Computed values

Calculations on Cs₃Mn₂Br₂Cl₅ (space group I4/mmm) with r2SCAN+U+rVV10 yield a conduction-band effective mass parallel to the ab plane of 0.59 m0 and an electron effective mass along the c axis of 2.4 m0. With r2SCAN+rVV10, we obtain for WSe₂ (space group P6̄m2) a conduction-band effective mass parallel to the ab plane of 0.56 m0 and an electron effective mass along the c axis of 0.56 m0. Calculations on Na₂VCl₆ (space group P2₁/c) with r2SCAN+U yield an effective mass mn* for electrons 5° away from the a axis of 7.0 m0, an electron effective mass along b of 8.3 m0 and an effective electron mass at 5° to the ab-plane normal of 9.3 m0. Calculations on Li₂CuNiF₆ (space group P2₁/c) with r2SCAN+U yield an electron effective mass along b of 4.7 m0. Calculations on BaYCuS3 (space group Cmcm) with r2SCAN meta-GGA yield an electron effective mass along [100] of 0.37 m0, an electron effective mass along b of 0.84 m0 and an electron effective mass along the c axis of 0.97 m0. With r2SCAN meta-GGA, we obtain for CaHf(SO4)3 (space group R3c) a conduction-band effective mass parallel to the ab plane of 5.5 m0 and an electron effective mass along the c axis of 3.5 m0. Calculations on RbNaReH₉ (space group Pnma) with r2SCAN meta-GGA yield an electron effective mass along b of 2.0 m0, an electron effective mass along the c axis of 5.2 m0 and an electron effective mass along [100] of 9.9 m0. Calculations on TiI₂Cl (space group Amm2) with r2SCAN+U+rVV10 yield an electron effective mass along [100] of 3.2 m0, an electron effective mass along b of 24 m0 and an electron effective mass along the c axis of 36 m0. With r2SCAN+rVV10, we obtain for C₃H₃O₂N₄I (space group P1̄) an electron effective mass along an axis tilted 10 degrees from [11̄0] of 3.5 m0, an electron effective mass along an axis tilted 13 degrees from [110] of 4.7 m0 and an effective electron mass at 5° to the ab-plane normal of 50 m0. Calculations on CaMgSnCl₆ (space group P3̄1c) with r2SCAN+rVV10 yield a conduction-band effective mass parallel to the ab plane of 1.3 m0 and an electron effective mass along the c axis of 1.1 m0. With r2SCAN meta-GGA, we obtain for RbPu₄O₁₂ (space group C2/m) an effective mass mn* for electrons 15° away from the a axis of 1.4 m0, an effective electron mass at 15° to the ab-plane normal of 2.9 m0 and an electron effective mass along b of 4.5 m0. With r2SCAN+rVV10, we obtain for KNaOsCl₆ (space group P312) a conduction-band effective mass parallel to the ab plane of 11 m0 and an electron effective mass along the c axis of 45 m0.